Computed values

[r2SCAN+U] double perovskite Ba₂CoWO₆: isochoric heat capacity (50 K) = 42 J/(mol K), isochoric heat capacity (100 K) = 101 J/(mol K), isochoric heat capacity (200 K) = 170 J/(mol K), isochoric heat capacity (298 K) = 203 J/(mol K), isochoric heat capacity (600 K) = 235 J/(mol K), isochoric heat capacity (1000 K) = 244 J/(mol K)
[r2SCAN+DMFT at 600 K with a fixed double counting] tetragonal ThRu₂Ge₂ (space group I4/mmm): magnetic ions' share of the states at the poorer edge of the gap by DMFT, taken as 0 if there is no gap or a wide band sets it = 0.00 %, electronic heat capacity coefficient by DMFT = 4.80 mJ/(mol K²)
[DFT-r2SCAN] W2As3 (space group P21/m): energy above hull = 63 meV/atom, cohesive energy = 4.94 eV/atom, states at Fermi level = 0.35 per eV per atom, unenhanced Sommerfeld coefficient = 4.20 mJ/(mol K²), density = 10.88 g/cm³, formation energy with spin-orbit coupling = -0.019 eV/atom
[r2SCAN+rVV10] monoclinic Cs₂Se₃S₂ (space group C2/m): energy above hull = 79 meV/atom, cohesive energy = 2.94 eV/atom, states at Fermi level = 0.06 per eV per atom, unenhanced Sommerfeld coefficient = 0.91 mJ/(mol K²), density = 3.88 g/cm³
[DFT-r2SCAN] rhombohedral Ir₃Cu₂ (space group R-3m): energy above hull = 73 meV/atom, cohesive energy = 5.76 eV/atom, states at Fermi level = 0.77 per eV per atom, unenhanced Sommerfeld coefficient = 9.10 mJ/(mol K²), density = 17.51 g/cm³, formation energy with spin-orbit coupling = 0.061 eV/atom
[DFT-r2SCAN] rhombohedral Ba₃InRhO₆ (space group R-3c): vibrational entropy (50 K) = 24 J/(mol K), vibrational entropy (100 K) = 82 J/(mol K), vibrational entropy (200 K) = 192 J/(mol K), vibrational entropy (298 K) = 278 J/(mol K), vibrational entropy (600 K) = 453 J/(mol K), vibrational entropy (1000 K) = 590 J/(mol K)
[DFT-r2SCAN] hexagonal Hf₄AuSiC₂ (space group P-6m2): energy above hull = 99 meV/atom, cohesive energy = 6.92 eV/atom, states at Fermi level = 0.42 per eV per atom, unenhanced Sommerfeld coefficient = 8.00 mJ/(mol K²), density = 12.55 g/cm³, formation energy with spin-orbit coupling = -0.828 eV/atom
[DFT-r2SCAN] tetragonal RbCaFe₄As₄ (space group P4/mmm): energy above hull = 25 meV/atom, cohesive energy = 3.76 eV/atom, states at Fermi level = 0.56 per eV per atom, unenhanced Sommerfeld coefficient = 13.2 mJ/(mol K²), density = 5.23 g/cm³
[r2SCAN+rVV10] 1T-platinum diselenide (PtSe2) (space group P-3m1): isochoric heat capacity (50 K) = 19.5 J/(mol K), isochoric heat capacity (100 K) = 47.1 J/(mol K), isochoric heat capacity (200 K) = 65.7 J/(mol K), isochoric heat capacity (298 K) = 70.5 J/(mol K), isochoric heat capacity (600 K) = 73.8 J/(mol K), isochoric heat capacity (1000 K) = 74.4 J/(mol K)
[DFT-r2SCAN] Y6Ge3Se2S (space group C2/m): energy above hull = 27 meV/atom, cohesive energy = 5.34 eV/atom, states at Fermi level = 0.14 per eV per atom, unenhanced Sommerfeld coefficient = 4.1 mJ/(mol K²), density = 5.29 g/cm³
[PBEsol+DMFT] monoclinic ruthenium aluminide (RuAl) (space group P2/m): electronic heat capacity coefficient γ = 4.710 mJ/(mol K²)
[PBEsol+DMFT] Ti2InN (space group P63/mmc), -0.8% biaxial strain in the (10-10) plane: electronic heat capacity coefficient γ = 7.684 mJ/(mol K²)